Calculated properties

TiW in Pmma
functional: r²SCAN
distance to the convex hull: 69 meV atom⁻¹
cohesive energy: 6.31 eV atom⁻¹
electronic density of states at the Fermi level N(EF): 1.09 per eV per atom
unenhanced Sommerfeld coefficient γ: 5.14 mJ/(mol K²)
theoretical density: 11.84 g cm⁻³
ΔHf (incl. SOC): 0.027 eV atom⁻¹

CaNiCu in Cm
functional: r²SCAN
distance to the convex hull: 38 meV atom⁻¹
cohesive energy: 3.62 eV atom⁻¹
electronic density of states at the Fermi level N(EF): 0.49 per eV per atom
unenhanced Sommerfeld coefficient γ: 3.45 mJ/(mol K²)
theoretical density: 5.29 g cm⁻³

Sc2Ta3Ge4 in P21/c
functional: r²SCAN
distance to the convex hull: 0.0 meV atom⁻¹
cohesive energy: 5.96 eV atom⁻¹
electronic density of states at the Fermi level N(EF): 0.39 per eV per atom
unenhanced Sommerfeld coefficient γ: 8.19 mJ/(mol K²)
theoretical density: 9.78 g cm⁻³
ΔHf (incl. SOC): -0.688 eV atom⁻¹

Pd4Sn3Ge in Pm
functional: r²SCAN
distance to the convex hull: 13 meV atom⁻¹
cohesive energy: 4.23 eV atom⁻¹
electronic density of states at the Fermi level N(EF): 0.26 per eV per atom
unenhanced Sommerfeld coefficient γ: 4.96 mJ/(mol K²)
theoretical density: 9.50 g cm⁻³
ΔHf (incl. SOC): -0.464 eV atom⁻¹

Rb7Au4Br in Cm
functional: r²SCAN
distance to the convex hull: 65 meV atom⁻¹
cohesive energy: 2.18 eV atom⁻¹
electronic density of states at the Fermi level N(EF): 0.57 per eV per atom
unenhanced Sommerfeld coefficient γ: 16.1 mJ/(mol K²)
theoretical density: 4.49 g cm⁻³
ΔHf (incl. SOC): -0.456 eV atom⁻¹

GaAl7 in Fm-3m
functional: r²SCAN
distance to the convex hull: 29 meV atom⁻¹
cohesive energy: 3.47 eV atom⁻¹
electronic density of states at the Fermi level N(EF): 0.41 per eV per atom
unenhanced Sommerfeld coefficient γ: 7.76 mJ/(mol K²)
theoretical density: 3.36 g cm⁻³

Sr2Cu3Si2 in C2/m
functional: r²SCAN
distance to the convex hull: 127 meV atom⁻¹
cohesive energy: 3.76 eV atom⁻¹
electronic density of states at the Fermi level N(EF): 0.42 per eV per atom
unenhanced Sommerfeld coefficient γ: 6.93 mJ/(mol K²)
theoretical density: 5.13 g cm⁻³

WRh2Pt in Ama2
functional: r²SCAN
distance to the convex hull: 20 meV atom⁻¹
cohesive energy: 6.40 eV atom⁻¹
electronic density of states at the Fermi level N(EF): 0.66 per eV per atom
unenhanced Sommerfeld coefficient γ: 6.24 mJ/(mol K²)
theoretical density: 16.81 g cm⁻³
ΔHf (incl. SOC): -0.263 eV atom⁻¹

CaLa2Cu3 in P4/mmm
functional: r²SCAN
distance to the convex hull: 73 meV atom⁻¹
cohesive energy: 3.68 eV atom⁻¹
electronic density of states at the Fermi level N(EF): 0.76 per eV per atom
unenhanced Sommerfeld coefficient γ: 10.80 mJ/(mol K²)
theoretical density: 5.96 g cm⁻³

BaMgAu2In in I-4m2
functional: r²SCAN
distance to the convex hull: 22 meV atom⁻¹
cohesive energy: 3.26 eV atom⁻¹
electronic density of states at the Fermi level N(EF): 0.55 per eV per atom
unenhanced Sommerfeld coefficient γ: 6.50 mJ/(mol K²)
theoretical density: 8.67 g cm⁻³
ΔHf (incl. SOC): -0.676 eV atom⁻¹

TiMo2Ga in Ama2
functional: r²SCAN
distance to the convex hull: 48 meV atom⁻¹
cohesive energy: 4.96 eV atom⁻¹
electronic density of states at the Fermi level N(EF): 0.97 per eV per atom
unenhanced Sommerfeld coefficient γ: 9.16 mJ/(mol K²)
theoretical density: 8.42 g cm⁻³

CrSeS in R3m
functional: r2SCAN+rVV10
distance to the convex hull: 120 meV atom⁻¹
cohesive energy: 3.88 eV atom⁻¹
electronic density of states at the Fermi level N(EF): 0.52 per eV per atom
unenhanced Sommerfeld coefficient γ: 3.69 mJ/(mol K²)
theoretical density: 4.62 g cm⁻³